DFT results

r2SCAN predicts that HfRuSb [F-43m] has a modulus of elasticity in shear of 52 GPa and a Young modulus of 141 GPa. r2SCAN predicts that LiPtZn3 [Cmcm] has a modulus of elasticity in shear of 33 GPa and a Young modulus of 89 GPa. r2SCAN+rVV10 predicts that Sr2CaP2 [Cmc21] has a modulus of elasticity in shear of 23 GPa and a Young modulus of 59 GPa. r2SCAN gives ZnY4S3 [I4/mmm] a modulus of elasticity in shear of 52 GPa and a Young modulus of 130 GPa. r2SCAN+rVV10 gives C17H14O3 [Cmc2_1] a modulus of elasticity in shear of 5.6 GPa, a Young modulus of 14.6 GPa, a Poisson's ratio ν of 0.30, a ρ of 1.47 g/cm³, a K of 11.9 GPa and an A^U of 1.5. r2SCAN gives Mg16Al13 [I-43m] a modulus of elasticity in shear of 30 GPa and a Young modulus of 76 GPa. r2SCAN predicts that SnPd7 [Fm-3m] has a modulus of elasticity in shear of 43.6 GPa, a Young modulus of 121 GPa, a Poisson's ratio ν of 0.39, a ρ of 11.6 g/cm³, a K of 176 GPa and an A^U of 2.0. r2SCAN gives Rh3DyB [Pm-3m] a modulus of elasticity in shear of 94.3 GPa, a Young modulus of 244 GPa, a Poisson's ratio ν of 0.29, a ρ of 11.1 g/cm³, a K of 197 GPa and an A^U of 0.33.